carbon dioxide (space group P4_2/mnm, No. 136)
functional: HSE06+D3
energy relative to the Pa-3 structure: 6.83 meV/atom